r2SCAN run on SrPdAl3 (I4mm) finished: electronic DOS in a window of about ±0.2 eV centered on the Fermi energy = 0.416 states/eV per atom
optB88-vdW run on YAu2Al2 (No. 139) finished: electronic DOS in a window of about ±0.2 eV centered on the Fermi energy = 0.518 states/eV per atom